Calculated properties

Task: estimate the PET-MAD-S 1.6+D3(BJ) (machine-learned potential) result for monoclinic HfSi₂N₄ (#11).
Answer: unit cell volume (14 atoms) 170.2 Å³

Q: What does DFT-r2SCAN give for L12 TiAl₃?
A: The cell volume is 61.80 Å³ and the number of atoms in the cell is 4.

Q: What does DFT-PBEsol give for rhombohedral CoPtNiSi₃ (#160)?
A: The volume of the conventional unit cell (hexagonal axes) is 241.2 Å³ and the number of formula units Z is 3.

Q: What does DFT-r2SCAN give for U3Np2P2 (C2/m)?
A: The unit-cell volume (14 atoms) is 276.2 Å³.

Task: estimate the r2SCAN+U result for triclinic Ag₂MoO₅ (#2).
Answer: unit cell volume 228.3 Å³, number of atoms in the cell 16 and volume per atom 14.27 Å³

Q: What does DFT (LDA) give for C6F6 (P21/c)?
A: The cell volume V is 263.7 Å³, the number of formula units Z is 2 and the volume per atom is 10.99 Å³.

Task: estimate the r2SCAN+D3(BJ) result for monoclinic Pt₄S₅Te₃ (#6).
Answer: volume of the conventional unit cell 250.6 Å³ and number of formula units Z 1

Task: estimate the DFT-r2SCAN result for orthorhombic Hf₄CuC₂ (#63).
Answer: volume of the conventional unit cell 429.8 Å³ and number of formula units Z 4